First-principles data

r2SCAN run on CmB6 in Pm-3m finished: mass per unit volume = 7.47 g/cm^3, energy above the convex hull of competing phases = -38 meV atom⁻¹, cohesive energy per atom = 6.32 eV atom⁻¹, density of states at the Fermi level = 0.16 per eV per atom
r2SCAN run on RhZn2 in I41/amd finished: mass per unit volume = 9.54 g/cm^3, energy above the convex hull of competing phases = 27 meV atom⁻¹, cohesive energy per atom = 3.20 eV atom⁻¹, density of states at the Fermi level = 0.35 per eV per atom
r2SCAN run on Al5Ni2Ce in Immm finished: mass per unit volume = 4.89 g/cm^3, energy above the convex hull of competing phases = -23 meV atom⁻¹, cohesive energy per atom = 4.52 eV atom⁻¹, density of states at the Fermi level = 0.38 per eV per atom
PBEsol run on Al2InN3 in I-4m2 finished: mass per unit volume = 4.872 g/cm^3, average distance from each atom to its closest neighbor = 1.947 Å, lattice parameter a = 3.233 Å, length of lattice vector c = 13.74 Å, mean In-site bond distance (CN = 4) = 2.131 Å
r2SCAN run on Au3Cs3P2 in R-3m finished: mass per unit volume = 6.68 g/cm^3, cohesive energy per atom = 3.00 eV atom⁻¹
r2SCAN+rVV10 run on YLuTe6 in Amm2 finished: mass per unit volume = 7.23 g/cm^3, energy above the convex hull of competing phases = 16 meV atom⁻¹, cohesive energy per atom = 4.00 eV atom⁻¹, density of states at the Fermi level = 0.21 per eV per atom
r2SCAN run on BaAc2P2 in I4/mmm finished: mass per unit volume = 5.73 g/cm^3, cohesive energy per atom = 4.51 eV atom⁻¹, density of states at the Fermi level = 0.656 per eV per atom
PBEsol run on V4ScC5 in R-3m finished: mass per unit volume = 5.53 g/cm^3, density of states at the Fermi level = 0.43 per eV per atom